DFT results

- DyIrAl in Pnma: r²SCAN volume of the conventional unit cell 227.3 Å³, number of atoms in the cell 12
- O3-type NaVS2: PBE volume of the conventional unit cell (hexagonal axes) 218.8 Å³, number of formula units Z 3